Calculated properties

Q: What does DFT (r2SCAN) give for TlSc2PS2 (P-3m1)?
A: The magnetic moment is 0.0 μB per atom.

Q: What does DFT (r2SCAN) give for TiTa2V3N6 (P3m1) (on the lattice of TiTa2Nb3N6)?
A: The magnetic moment is 0.1 μB per atom.

Task: estimate the r2SCAN+rVV10 result for YbCsSe2 (P6_3/mmc).
Answer: magnetic moment 0.0 μB per atom

Task: estimate the r2SCAN+U result for alpha-WO3 (P4/ncc).
Answer: magnetic moment 0.0 μB per atom

Q: What does r2SCAN+rVV10 give for HgAs2 (P-3m1)?
A: The magnetic moment is 0.0 μB per atom.

Task: estimate the DFT (r2SCAN) result for Ba3VO6 (Cmc21).
Answer: magnetic moment 0.1 μB per atom

Task: estimate the DFT (PBEsol) result for V3Mg2O8 (C2/m) (under biaxial strain of +3% in the (001) plane, other dimensions fixed).
Answer: magnetic moment 0.1 μB per atom

Task: estimate the DFT (r2SCAN) result for Al5Mn2 (P6_3/mmc).
Answer: magnetic moment 0.0 μB per atom

Task: estimate the r2SCAN+U result for Sr2FePdO6 (R-3).
Answer: magnetic moment 0.1 μB per atom

Q: What does DFT (r2SCAN) give for LiMnTaS3 (P3m1)?
A: The magnetic moment is 0.0 μB per atom.

Task: estimate the DFT (r2SCAN) result for FeYb2C4 (Ibam).
Answer: magnetic moment 0.0 μB per atom

Q: What does DFT (r2SCAN) give for Mg35BiO36 (I4/mmm) (remark: the magnetic order is undecided)?
A: The magnetic moment is 0.0 μB per atom.

Task: estimate the DFT (r2SCAN) result for Nb2Ti4Hf (R-3m).
Answer: magnetic moment 0.0 μB per atom

Q: What does DFT (r2SCAN) give for PdZrAs (Pmmn)?
A: The magnetic moment is 0.0 μB per atom.

Task: estimate the DFT (r2SCAN) result for ZnCd2Se2S (Imm2).
Answer: magnetic moment 0.0 μB per atom

Task: estimate the r2SCAN+rVV10 result for In3ZnEr4 (P4/mmm) (remark: 4f moments left out).
Answer: magnetic moment 0.0 μB per atom

Q: What does DFT (r2SCAN) give for SrLaZnTaO6 (P21)?
A: The magnetic moment is 0.0 μB per atom.

Task: estimate the DFT (r2SCAN) result for CuNiCo (P4mm).
Answer: magnetic moment 0.8 μB per atom

Q: What does hybrid DFT (HSE06) give for Mg7SiN6 (Ibam)?
A: The magnetic moment is 0.0 μB per atom.

Task: estimate the DFT (r2SCAN) result for Ba4CaGe (P4/mmm).
Answer: magnetic moment 0.0 μB per atom

Q: What does r2SCAN+U give for PuAcK2O6 (P2_1/c)?
A: The magnetic moment is 0.0 μB per atom.

Q: What does hybrid DFT (HSE06) give for ZnFe3 (Cmmm)?
A: The magnetic moment is 2.1 μB per atom.

Q: What does HISS give for GaCo4Fe3 (P4/mmm)?
A: The magnetic moment is 1.9 μB per atom.

Task: estimate the DFT (r2SCAN) result for AuCu3-type Pt3Pu.
Answer: magnetic moment 1.1 μB per atom